Computed values

| formula | symmetry | method | result |
|---|---|---|---|
| tetragonal CrMn$_5$Co$_2$ | I4/mmm | r²SCAN | per-atom electron population of the occupied Cr(3d) states 5.0; occupied Cr 3d band centre relative to E$_F$ -2.94 eV; per-atom electron population of the occupied Mn(3d) states 5.7; occupied Mn 3d band centre relative to E$_F$ -3.18 eV; per-atom electron population of the occupied Co(3d) states 7.9; occupied Co 3d band centre relative to E$_F$ -2.23 eV |
| tetragonal Y$_2$RhAu$_3$Ga$_4$ | P$\bar{4}$m2 | r²SCAN | per-atom electron population of the occupied Y(4d) states 2.0; occupied Y 4d band centre relative to E$_F$ -2.62 eV; per-atom electron population of the occupied Rh(4d) states 8.4; occupied Rh 4d band centre relative to E$_F$ -2.53 eV; per-atom electron population of the occupied Au(5d) states 9.5; occupied Au 5d band centre relative to E$_F$ -5.61 eV |
| monoclinic La$_3$SbO$_3$ | C2/m | r²SCAN | per-atom electron population of the occupied Sb(5p) states 3.9; VBM-referenced center of mass of the occupied Sb 5p partial DOS -1.67 eV; per-atom electron population of the occupied O(2p) states 4.7; VBM-referenced center of mass of the occupied O 2p partial DOS -4.58 eV |
| monoclinic La$_2$Ni$_2$Ru | C2/c | r²SCAN | per-atom electron population of the occupied Ru(4d) states 7.4; occupied Ru 4d band centre relative to E$_F$ -2.04 eV |
| Bi2O2Se | C2/c | r2SCAN+rVV10 | per-atom electron population of the occupied Bi(6s) states 1.8; VBM-referenced center of mass of the occupied Bi 6s partial DOS -9.14 eV; per-atom electron population of the occupied Bi(6p) states 1.6; VBM-referenced center of mass of the occupied Bi 6p partial DOS -3.68 eV; per-atom electron population of the occupied O(2p) states 5.0; VBM-referenced center of mass of the occupied O 2p partial DOS -3.12 eV |
| triclinic KPuH$_2$Br$_8$ | P$\bar{1}$ | r2SCAN+rVV10 | per-atom electron population of the occupied K(3p) states 6.0; VBM-referenced center of mass of the occupied K 3p partial DOS -12.01 eV; per-atom electron population of the occupied Pu(6d) states 2.5; per-atom electron population of the occupied Pu(5f) states 4.9; VBM-referenced center of mass of the occupied Pu 5f partial DOS -1.36 eV; per-atom electron population of the occupied H(1s) states 0.5 |
| monoclinic La$_2$YScSb$_4$ | P2/m | r2SCAN+rVV10 | per-atom electron population of the occupied Sb(5s) states 1.5; occupied Sb 5s band centre relative to E$_F$ -8.80 eV; per-atom electron population of the occupied Sb(5p) states 3.8; occupied Sb 5p band centre relative to E$_F$ -1.99 eV |
| Cs2Ce2SnS6 | C2/m | r2SCAN+rVV10 | per-atom electron population of the occupied Cs(5p) states 6.0; VBM-referenced center of mass of the occupied Cs 5p partial DOS -8.55 eV; per-atom electron population of the occupied Ce(5d) states 2.1; per-atom electron population of the occupied Ce(4f) states 1.0; VBM-referenced center of mass of the occupied Ce 4f partial DOS -1.39 eV; per-atom electron population of the occupied Sn(5s) states 1.8 |
| tetragonal CaRu$_4$Ge$_6$ | I$\bar{4}$2m | r²SCAN | per-atom electron population of the occupied Ru(4d) states 7.5; occupied Ru 4d band centre relative to E$_F$ -2.28 eV; per-atom electron population of the occupied Ge(4s) states 1.5; occupied Ge 4s band centre relative to E$_F$ -8.30 eV; per-atom electron population of the occupied Ge(4p) states 2.6; occupied Ge 4p band centre relative to E$_F$ -2.91 eV |
| monoclinic Th(AsO$_4$)Cl | C2/m | r²SCAN | per-atom electron population of the occupied As(4p) states 1.1; VBM-referenced center of mass of the occupied As 4p partial DOS -4.99 eV; per-atom electron population of the occupied O(2p) states 4.8; VBM-referenced center of mass of the occupied O 2p partial DOS -2.61 eV; per-atom electron population of the occupied Cl(3p) states 5.4; VBM-referenced center of mass of the occupied Cl 3p partial DOS -0.97 eV |
| tetragonal RbKSnCl$_4$ | I4mm | r2SCAN+rVV10 | per-atom electron population of the occupied Rb(4p) states 6.0; VBM-referenced center of mass of the occupied Rb 4p partial DOS -11.67 eV; per-atom electron population of the occupied K(3p) states 6.0; VBM-referenced center of mass of the occupied K 3p partial DOS -14.50 eV; per-atom electron population of the occupied Sn(5s) states 1.9; VBM-referenced center of mass of the occupied Sn 5s partial DOS -5.62 eV |
| monoclinic Ba$_2$BiGa$_{11}$O$_{20}$ | Cm | r²SCAN | per-atom electron population of the occupied Ba(5p) states 5.9; VBM-referenced center of mass of the occupied Ba 5p partial DOS -10.06 eV; per-atom electron population of the occupied Bi(6s) states 1.7; VBM-referenced center of mass of the occupied Bi 6s partial DOS -8.06 eV; per-atom electron population of the occupied Bi(6p) states 1.3; VBM-referenced center of mass of the occupied Bi 6p partial DOS -3.03 eV |
| monoclinic ZnBeTe$_2$ | Cm | r2SCAN+rVV10 | per-atom electron population of the occupied Zn(3d) states 10; VBM-referenced center of mass of the occupied Zn 3d partial DOS -7.06 eV; per-atom electron population of the occupied Te(5s) states 1.6; VBM-referenced center of mass of the occupied Te 5s partial DOS -11.37 eV; per-atom electron population of the occupied Te(5p) states 4.6; VBM-referenced center of mass of the occupied Te 5p partial DOS -2.78 eV |
| PtCu2AuZn4 | Pmm2 | r²SCAN | per-atom electron population of the occupied Pt(5d) states 9.4; occupied Pt 5d band centre relative to E$_F$ -3.64 eV; per-atom electron population of the occupied Cu(3d) states 9.8; occupied Cu 3d band centre relative to E$_F$ -3.13 eV; per-atom electron population of the occupied Au(5d) states 9.8; occupied Au 5d band centre relative to E$_F$ -5.53 eV |
| cubic Ra$_2$GdPaO$_6$ | Fm$\bar{3}$m | r²SCAN | per-atom electron population of the occupied Pa(5f) states 1.6; VBM-referenced center of mass of the occupied Pa 5f partial DOS -1.70 eV; per-atom electron population of the occupied O(2p) states 4.9; VBM-referenced center of mass of the occupied O 2p partial DOS -1.84 eV |
| CeNa2CsI6 | R3 | r2SCAN+U | per-atom electron population of the occupied Cs(5p) states 6.0; VBM-referenced center of mass of the occupied Cs 5p partial DOS -7.59 eV; per-atom electron population of the occupied Ce(5d) states 1.7; per-atom electron population of the occupied Ce(4f) states 1.2; VBM-referenced center of mass of the occupied Ce 4f partial DOS -0.07 eV; per-atom electron population of the occupied I(5p) states 5.5 |
| SrCe3S6 | P21/m | r2SCAN+rVV10 | per-atom electron population of the occupied Ce(5d) states 1.9; per-atom electron population of the occupied Ce(4f) states 1.1; occupied Ce 4f band centre relative to E$_F$ -0.73 eV; per-atom electron population of the occupied S(3p) states 4.7; occupied S 3p band centre relative to E$_F$ -2.69 eV |
| rhombohedral Nb$_3$Mo$_3$SnSi | R3 | r²SCAN | per-atom electron population of the occupied Nb(4d) states 4.3; occupied Nb 4d band centre relative to E$_F$ -2.36 eV; per-atom electron population of the occupied Mo(4d) states 5.3; occupied Mo 4d band centre relative to E$_F$ -2.32 eV; per-atom electron population of the occupied Sn(5s) states 1.1; occupied Sn 5s band centre relative to E$_F$ -8.90 eV |
| monoclinic In$_5$Ga$_4$Sn | Cm | r²SCAN | per-atom electron population of the occupied Ga(4p) states 1.9; occupied Ga 4p band centre relative to E$_F$ -3.61 eV; per-atom electron population of the occupied Sn(5s) states 1.5; occupied Sn 5s band centre relative to E$_F$ -6.84 eV; per-atom electron population of the occupied Sn(5p) states 2.4; occupied Sn 5p band centre relative to E$_F$ -2.92 eV |
| monoclinic SrTi$_2$O$_5$ | C2 | r²SCAN | per-atom electron population of the occupied Ti(3d) states 2.0; VBM-referenced center of mass of the occupied Ti 3d partial DOS -3.36 eV; per-atom electron population of the occupied O(2p) states 5.0; VBM-referenced center of mass of the occupied O 2p partial DOS -2.51 eV |
| rhombohedral LiTl$_3$U$_3$Se$_8$ | R$\bar{3}$m | r2SCAN+rVV10 | per-atom electron population of the occupied Tl(6s) states 1.9; VBM-referenced center of mass of the occupied Tl 6s partial DOS -4.96 eV; per-atom electron population of the occupied Tl(6p) states 0.9; per-atom electron population of the occupied U(6d) states 2.4; per-atom electron population of the occupied U(5f) states 2.9; VBM-referenced center of mass of the occupied U 5f partial DOS -0.87 eV |
| rhombohedral CsK$_4$CuSb$_2$ | R$\bar{3}$m | r2SCAN+rVV10 | per-atom electron population of the occupied Sb(5s) states 1.7; VBM-referenced center of mass of the occupied Sb 5s partial DOS -8.05 eV; per-atom electron population of the occupied Sb(5p) states 4.7; VBM-referenced center of mass of the occupied Sb 5p partial DOS -1.04 eV |
| cubic Y$_4$Rh$_7$Ge$_6$ | Im$\bar{3}$m | r²SCAN | per-atom electron population of the occupied Y(4d) states 2.0; occupied Y 4d band centre relative to E$_F$ -3.00 eV; per-atom electron population of the occupied Rh(4d) states 8.3; occupied Rh 4d band centre relative to E$_F$ -2.67 eV; per-atom electron population of the occupied Ge(4s) states 1.3; occupied Ge 4s band centre relative to E$_F$ -9.09 eV |
| triclinic C$_{24}$H$_{32}$FeN$_8$O$_4$ | P$\bar{1}$ | r2SCAN+rVV10 | per-atom electron population of the occupied N(2p) states 3.3; VBM-referenced center of mass of the occupied N 2p partial DOS -5.81 eV; per-atom electron population of the occupied H(1s) states 0.7; VBM-referenced center of mass of the occupied H 1s partial DOS -7.06 eV; per-atom electron population of the occupied Fe(3d) states 6.1; VBM-referenced center of mass of the occupied Fe 3d partial DOS -3.07 eV |
| orthorhombic Sc$_3$Bi$_2$Se | Fddd | r²SCAN | per-atom electron population of the occupied Se(4p) states 4.8; occupied Se 4p band centre relative to E$_F$ -5.04 eV |
| tetragonal Sr$_2$MgAu$_2$ | P4/mbm | r²SCAN | per-atom electron population of the occupied Au(5d) states 9.9; occupied Au 5d band centre relative to E$_F$ -4.82 eV |
| monoclinic Ba$_2$AgIn | P2$_1$/m | r²SCAN | per-atom electron population of the occupied Ba(5p) states 6.0; occupied Ba 5p band centre relative to E$_F$ -14.49 eV; per-atom electron population of the occupied Ag(4d) states 9.9; occupied Ag 4d band centre relative to E$_F$ -4.97 eV; per-atom electron population of the occupied In(5s) states 1.6; occupied In 5s band centre relative to E$_F$ -5.27 eV |
| tetragonal LaPd$_7$As$_2$ | I4/mmm | r²SCAN | per-atom electron population of the occupied La(5d) states 2.1; occupied La 5d band centre relative to E$_F$ -3.16 eV; per-atom electron population of the occupied La(4f) states 0.2; occupied La 4f band centre relative to E$_F$ -2.83 eV; per-atom electron population of the occupied Pd(4d) states 9.2; occupied Pd 4d band centre relative to E$_F$ -3.19 eV |
| CH8GaN | C2/c | r2SCAN+rVV10 | per-atom electron population of the occupied N(2p) states 4.1; VBM-referenced center of mass of the occupied N 2p partial DOS -5.20 eV; per-atom electron population of the occupied H(1s) states 0.8; VBM-referenced center of mass of the occupied H 1s partial DOS -3.28 eV; per-atom electron population of the occupied Ga(4s) states 0.9; VBM-referenced center of mass of the occupied Ga 4s partial DOS -5.14 eV |
| Cu2ZrSeS2 | C2/m | r²SCAN | per-atom electron population of the occupied Cu(3d) states 9.7; VBM-referenced center of mass of the occupied Cu 3d partial DOS -2.54 eV; per-atom electron population of the occupied Zr(4d) states 2.8; per-atom electron population of the occupied Se(4p) states 4.7; VBM-referenced center of mass of the occupied Se 4p partial DOS -3.07 eV; per-atom electron population of the occupied S(3p) states 4.8 |
| InGa3N4 | P3m1 | r²SCAN | per-atom electron population of the occupied Ga(4p) states 0.9; VBM-referenced center of mass of the occupied Ga 4p partial DOS -3.48 eV; per-atom electron population of the occupied N(2p) states 4.2; VBM-referenced center of mass of the occupied N 2p partial DOS -2.99 eV |
| orthorhombic Sr$_3$Ni$_3$Ga$_8$ | Immm | r²SCAN | per-atom electron population of the occupied Ni(3d) states 9.0; occupied Ni 3d band centre relative to E$_F$ -1.66 eV; per-atom electron population of the occupied Ga(4s) states 1.2; occupied Ga 4s band centre relative to E$_F$ -6.39 eV; per-atom electron population of the occupied Ga(4p) states 2.4; occupied Ga 4p band centre relative to E$_F$ -2.94 eV |